First-principles data

HgTeO3 in P-1; r2SCAN; conventional cell volume 318.0 Å³; number of atoms in the cell 20
TaO(AsO4) in P212121; r2SCAN; conventional cell volume 426.2 Å³; number of atoms in the cell 28; volume per atom 15.22 Å³
GaAlSb2 in R3m; PBEsol; conventional cell volume (hexagonal axes) 345.5 Å³; number of formula units Z 3
Bi2SSe2 in R-3m; optB86b-vdW; conventional cell volume (hexagonal axes) 417.1 Å³; number of atoms in the cell 15